Computed values

DFT (PBEsol) predicts that HfZrPd4In2 (P-6m2) has a unit-cell volume of 144.6 Å³ and a number of atoms in the cell of 8.

DFT (PBEsol) gives Al5GaZr6 (C2/m, No. 12) a unit-cell volume of 447.8 Å³ and a number of atoms in the cell of 24.

r2SCANh predicts that Ag3AuIn2S6O24 (P-1, No. 2) has a unit-cell volume (36 atoms) of 487.4 Å³.

r2SCAN meta-GGA gives GaHf2Ge (P21/m, No. 11) a unit-cell volume of 145.1 Å³ and a number of formula units Z of 2.